{"compound": "Pd2Pt4Sn", "space_group": "P1", "method": "r2SCAN", "palladium 4d density of states at the Fermi energy per eV per palladium atom": 0.83, "platinum 5d density of states at the Fermi energy per eV per platinum atom": 1.09, "tin 5s density of states at the Fermi energy per eV per tin atom": 0.083, "tin 5p density of states at the Fermi energy per eV per tin atom": 0.17}
{"compound": "La3IrPd2Sn3", "space_group": "P-62m", "method": "r2SCAN", "lanthanum 5d density of states at the Fermi energy per eV per lanthanum atom": 0.41, "lanthanum 4f density of states at the Fermi energy per eV per lanthanum atom": 0.053, "iridium 5d density of states at the Fermi energy per eV per iridium atom": 0.25, "palladium 4d density of states at the Fermi energy per eV per palladium atom": 0.10, "tin 5s density of states at the Fermi energy per eV per tin atom": 0.011, "tin 5p density of states at the Fermi energy per eV per tin atom": 0.30}
{"compound": "hexagonal Sn₄Mn₆YGe₂", "space_group": "P6/mmm", "method": "r2SCAN", "yttrium 4d density of states at the Fermi energy per eV per yttrium atom": 0.45, "manganese 3d density of states at the Fermi energy per eV per manganese atom": 0.69, "tin 5s density of states at the Fermi energy per eV per tin atom": 0.027, "tin 5p density of states at the Fermi energy per eV per tin atom": 0.28, "germanium 4s density of states at the Fermi energy per eV per germanium atom": 0.021, "germanium 4p density of states at the Fermi energy per eV per germanium atom": 0.22}
{"compound": "tetragonal ZnCuPt₂La", "space_group": "I-4m2", "method": "r2SCAN", "lanthanum 5d density of states at the Fermi energy per eV per lanthanum atom": 0.57, "lanthanum 4f density of states at the Fermi energy per eV per lanthanum atom": 0.065, "platinum 5d density of states at the Fermi energy per eV per platinum atom": 0.24, "copper 3d density of states at the Fermi energy per eV per copper atom": 0.14, "zinc 3d density of states at the Fermi energy per eV per zinc atom": 0.010}
{"compound": "orthorhombic ZnPtPd₁₄", "space_group": "Amm2", "method": "r2SCAN", "palladium 4d density of states at the Fermi energy per eV per palladium atom": 1.18, "platinum 5d density of states at the Fermi energy per eV per platinum atom": 1.33, "zinc 3d density of states at the Fermi energy per eV per zinc atom": 0.006}
{"compound": "monoclinic TaCoSe₂", "space_group": "P2₁/c", "method": "r2SCAN+rVV10", "cobalt 3d density of states at the Fermi energy per eV per cobalt atom": 0.14, "tantalum 5d density of states at the Fermi energy per eV per tantalum atom": 0.18, "selenium 4p density of states at the Fermi energy per eV per selenium atom": 0.031}
{"compound": "LaEuPd2As2", "space_group": "P-3m1", "method": "r2SCAN", "arsenic 4p density of states at the Fermi energy per eV per arsenic atom": 0.26}